DFT results

HSE06 gives Mg on Zn's site next to a vacancy of In in InGaZnO4 (P2/m) (an ordered alloy) (remark: Mg_Zn–v_In(-2) can rearrange into a lower defect; Mg_Zn–v_In can rearrange into a lower defect) a metastable E(1-/2-) - E<sub>VBM</sub> of 1.24 eV and a metastable E<sub>CBM</sub> - E(1-/2-) of 1.74 eV.
r2SCAN gives As on Si's site next to interstitial F in α-quartz SiO2 (P3221) (remark: the host may rearrange around As_Si–F_i(-2)) a metastable E(1-/2-) - E<sub>VBM</sub> of 4.58 eV.
HSE06 predicts that the Cu<sub>Zn</sub>-N<sub>O</sub> associate in ZnO (zinc(II) oxide) has a metastable E(2+/1+) - E<sub>VBM</sub> of 0.94 eV, a metastable E<sub>CBM</sub> - E(2+/1+) of 1.60 eV, a metastable E(1+/0) - E<sub>VBM</sub> of 0.58 eV and a metastable E<sub>CBM</sub> - E(1+/0) of 1.95 eV.
HSE06 predicts that the S<sub>N</sub>-Va<sub>N</sub> associate in c-boron nitride (remark: S_N–v_N(0) can rearrange into a lower defect; S_N–v_N can rearrange into a lower defect) has a metastable E(0/1-) - E<sub>VBM</sub> of 5.79 eV and a metastable E<sub>CBM</sub> - E(0/1-) of 0.00 eV.
HSE06 gives the Si<sub>Hf</sub>-Ta<sub>Hf</sub> associate in ordered Hf<sub>0.5</sub>Zr<sub>0.5</sub>O<sub>2</sub> (Pc, No. 7) (ordered alloy) (remark: some electrons of Si_Hf–Ta_Hf(-4) may be the host's own; Si_Hf–Ta_Hf(-4) may not be converged) a metastable E(3-/4-) - E<sub>VBM</sub> of 5.32 eV and a metastable E<sub>CBM</sub> - E(3-/4-) of 0.27 eV.
HSE06 gives Te on As's site next to a vacancy of As in zinc-blende GaAs (F-43m) (remark: the host may rearrange around Te_As–v_As(0); Te_As–v_As can rearrange into a lower defect) a metastable E(1+/0) - E<sub>VBM</sub> of 0.35 eV and a metastable E<sub>CBM</sub> - E(1+/0) of 0.99 eV.
HSE06 gives the Hf<sub>Si</sub>-Si<sub>N</sub> associate in beta-trisilicon tetranitride (P6<sub>3</sub>/m, No. 176) (remark: Hf_Si–Si_N(+3) may not be converged) a metastable E(3+/2+) - E<sub>VBM</sub> of 1.82 eV and a metastable E<sub>CBM</sub> - E(3+/2+) of 3.95 eV.
r2SCAN gives Si on C's site next to interstitial C in C (Fd-3m) a metastable E(0/1-) - E<sub>VBM</sub> of 3.38 eV and a metastable E(1-/2-) - E<sub>VBM</sub> of 3.28 eV.
HSE06 predicts that the Nb<sub>Ti</sub>-Va<sub>Ti</sub> associate in anatase titania (remark: the host may rearrange around Nb_Ti–v_Ti(0)) has a metastable E(0/1-) - E<sub>VBM</sub> of 1.96 eV and a metastable E<sub>CBM</sub> - E(0/1-) of 1.68 eV.
r2SCAN predicts that Ag on Cd's site next to Na on Cd's site in zinc-blende CdTe (F-43m) has a metastable E(0/1-) - E<sub>VBM</sub> of 0.21 eV and a metastable E(1-/2-) - E<sub>VBM</sub> of 0.48 eV.
r2SCAN gives the O<sub>C</sub>-O<sub>C</sub> associate in 4H-carborundum (remark: O_C–O_C(+4) may not be converged) a metastable E(4+/3+) - E<sub>VBM</sub> of 0.69 eV.
HSE06 predicts that the Ge<sub>Y</sub>-Si<sub>Y</sub> associate in cubic yttrium(III) oxide (Ia-3, No. 206) has a metastable E(2+/1+) - E<sub>VBM</sub> of 3.82 eV, a metastable E<sub>CBM</sub> - E(2+/1+) of 1.84 eV, a metastable E(1+/0) - E<sub>VBM</sub> of 2.78 eV, a metastable E<sub>CBM</sub> - E(1+/0) of 2.87 eV, a metastable E(0/1-) - E<sub>VBM</sub> of 5.10 eV and a metastable E<sub>CBM</sub> - E(0/1-) of 0.55 eV.